DFT results

[DFT-r2SCAN] Sr5Al2Si2N8 (Pbcn): energy above the convex hull = 0.0 meV/atom, cohesive energy per atom = 5.06 eV/atom, density = 4.49 g/cm3
[r2SCAN+rVV10] C24H18N6O2 (P-1): energy above the convex hull = 236 meV/atom, cohesive energy per atom = 5.27 eV/atom, density = 1.56 g/cm3
[r2SCAN+U] NiGa₂SnO₆ (R3, No. 146): energy above the convex hull = 76 meV/atom, density = 6.61 g/cm3, formation energy per atom including spin-orbit coupling = -1.877 eV/atom
[r2SCAN+rVV10] OsC₆N₄H₈Cl₄ (P1̄, No. 2): energy above the convex hull = 229 meV/atom, cohesive energy per atom = 4.48 eV/atom, density = 2.80 g/cm3, formation energy per atom including spin-orbit coupling = -0.222 eV/atom
[r2SCAN+rVV10] C₁₀H₁₃NO₅Rh (P1̄, No. 2): energy above the convex hull = 171 meV/atom, cohesive energy per atom = 4.82 eV/atom, density = 2.08 g/cm3
[DFT-r2SCAN] Rh₂Sn₃S₃ (R3̄, No. 148): energy above the convex hull = 0.0 meV/atom, cohesive energy per atom = 4.33 eV/atom, density = 6.55 g/cm3, formation energy per atom including spin-orbit coupling = -0.633 eV/atom
[DFT-r2SCAN] löllingite-type RuAs₂: energy above the convex hull = 0.0 meV/atom, cohesive energy per atom = 4.46 eV/atom, density = 8.24 g/cm3 [lab value: density 8.25 g/cm³ (anduoite (marcasite type))]
[r2SCAN+rVV10] PbSn₂Cl₆ (P2₁/c, No. 14): energy above the convex hull = 32 meV/atom, cohesive energy per atom = 3.26 eV/atom, density = 4.47 g/cm3, formation energy per atom including spin-orbit coupling = -1.227 eV/atom
[r2SCAN+U+rVV10] Cs₂CaFeI₆ (C2/m, No. 12): energy above the convex hull = 11 meV/atom, density = 4.51 g/cm3, formation energy per atom including spin-orbit coupling = -1.404 eV/atom
[DFT-r2SCAN] HfAs2O7 (C2/c): energy above the convex hull = 5 meV/atom, cohesive energy per atom = 5.27 eV/atom, density = 5.21 g/cm3, formation energy per atom including spin-orbit coupling = -2.069 eV/atom
[r2SCAN+U+rVV10] CuFeBr₄ (I4̄, No. 82): energy above the convex hull = 70 meV/atom, density = 4.38 g/cm3
[r2SCAN+U] CrO (Cccm, No. 66): energy above the convex hull = 79 meV/atom, density = 4.80 g/cm3